Computed values

Compound & Space group & System & Method & Remark & Result \\
\hline
CrCu$_8$ (100) surface & I4/mmm, no. 139 & 7.6 Å thin film & HISS & - & magnetization M 0.49 μ_B/atom \\
La$_{12}$Ni$_6$Sn & Im$\bar{3}$, no. 204 & - & r2SCAN & - & La 5d contribution to N(E$_F$) in states per eV per La atom 1.14; La 4f contribution to N(E$_F$) in states per eV per La atom 0.12; Ni 3d contribution to N(E$_F$) in states per eV per Ni atom 0.28; Sn 5s contribution to N(E$_F$) in states per eV per Sn atom 0.045; Sn 5p contribution to N(E$_F$) in states per eV per Sn atom 0.42 \\
La2Co2Ag & Cmmm & - & r2SCAN & - & mass per unit volume 7.36 g/cc \\
V$_2$SnO$_6$ & C2/c, no. 15 & - & PBEsol & - & formation energy -2.08 eV/atom \\
BaPdZn$_3$ & Pm$\bar{3}$m, no. 221 & P = 2 GPa & r2SCAN & - & a 4.841 angstrom; mass per unit volume 6.439 g/cc; average distance from each atom to its closest neighbor 2.621 angstrom; shortest Zn–neighbor distance in the first coordination shell 2.420 angstrom; longest Zn–neighbour distance in the first coordination sphere 2.420 angstrom; volumetric strain -3.052 % \\
VPd$_2$ & Cmcm, no. 63 & - & r2SCAN & - & mass per unit volume 10.11 g/cc; energy relative to competing phases 13 meV atom⁻¹; cohesive energy E$_c$ 4.59 eV/atom; density of states at the Fermi level 0.64 per eV per atom \\
Ca3LaY3Te8 & R-3m & W substituting for Y, 1 in 6 & r2SCAN & - & electronic density of states near the Fermi level (within about 0.4 eV) 0.366 states/eV per atom \\
K$_3$Mg$_2$BiO$_6$ & C2/m, no. 12 & - & PBEsol & - & bulk modulus B$_0$ 87 GPa \\
SiGe3 & R3m & -1.5% biaxial strain in the (0001) plane & MACE-MPA-0 (machine-learned potential) & - & lowest optical phonon frequency at Γ (imaginary shown as negative) 57.49 cm^-1 \\
PbZnTe$_2$ & R3m, no. 160 & temperature: 600, bands: hse06, carriers: holes, doping: 19 & perturbation theory (r²SCAN) & - & AMSET input high-frequency relative permittivity 10.4 \\
BaMo3Te3 & P63/m & - & r2SCAN & - & modulus of rigidity (G) 30 GPa; Young's modulus 75 GPa \\
BaAuIn$_2$Ge & I4mm, no. 107 & cell parameters taken from BaAuAl$_2$Ge & rev-vdW-DF2 & - & electronic density of states near the Fermi level (within about 0.2 eV) 0.265 states/eV per atom \\
PtNi$_2$Pb$_4$ & R$\bar{3}$m, no. 166 & - & mTASK & - & calculated band gap 0.00 eV \\
Sr$_2$RhCuZn$_6$ & Fm$\bar{3}$m, no. 225 & - & r2SCAN & - & per-atom electron population of the occupied Rh(4d) states 8.9; DOS-weighted average of E − E$_F$ over occupied Rh 4d states -2.76 eV; per-atom electron population of the occupied Cu(3d) states 9.8; DOS-weighted average of E − E$_F$ over occupied Cu 3d states -3.86 eV; per-atom electron population of the occupied Zn(3d) states 10; DOS-weighted average of E − E$_F$ over occupied Zn 3d states -7.39 eV \\
BaCoCr$_2$O$_8$ & C2/m, no. 12 & - & r²SCAN+U & - & magnetic moment at the Co site 2.59 μ_B; magnetic moment at the Cr site 0.05 μ_B \\
TlSc$_3$Te$_5$ & C2/m, no. 12 & - & HSE06 & - & calculated band gap 1.13 eV \\
orthorhombic perovskite scandium chromite & - & - & r²SCAN+U shifted to the HSE06 gap & - & direct absorption onset at α = 1 μm⁻¹ 4.61 eV; calculated absorption threshold measured from the band-gap energy 0.26 eV; direct absorption onset at α = 10 μm⁻¹ 4.96 eV; direct optical absorption coefficient α at λ = 589 nm 0.00 per μm; ideal solar cell efficiency for a 0.5 μm thick absorber with direct absorption only 0.0 % \\
ilmenite-type CuVO$_3$ & R$\bar{3}$, no. 148 & point defect H$_{i}$ & HSE06 & - & (+/0) CTL above the VBM 0.39 eV; (+/0) CTL below the CBM 1.07 eV \\
Fr$_2$MgH$_4$ & I4/mmm, no. 139 & - & SOGGA & - & Debye temperature (elastic) 193.4 K \\
Ca$_2$MnIrO$_6$ & P2$_1$/c, no. 14 & - & r²SCAN+U & - & stiffness coefficient c$_{11}$ 205 GPa; stiffness coefficient c$_{12}$ 83.3 GPa; stiffness coefficient c$_{13}$ 98.3 GPa; stiffness coefficient c$_{22}$ 204 GPa; stiffness coefficient c$_{23}$ 93.9 GPa; stiffness coefficient c$_{33}$ 295 GPa \\
K$_2$NiPd$_3$F$_{12}$ & P1, no. 1 & - & r²SCAN+U shifted to the HSE06 gap & - & static refractive index n(0) 1.78; optical permittivity ε$_{opt}$ 3.16; RI at 589 nm 1.96; birefringence in the long-wavelength limit 0.358; birefringence at 589 nm 0.660; direct absorption onset at α = 1 μm⁻¹ 2.45 eV \\
Mg$_2$GeS$_3$ & P$\bar{3}$m1, no. 164 & - & HSE06+D3 & - & formation energy -1.17 eV/atom \\
BaMnPF & P4/nmm, no. 129 & - & HISS & without LO-TO splitting & highest phonon wavenumber at q = 0 (without LO–TO splitting) 320 cm^-1 \\
La3RuSi3 & C2/m & (001) surface, ending in LaSi over La & r2SCAN & - & azimuthally averaged tensile surface stress 1.8 N/m \\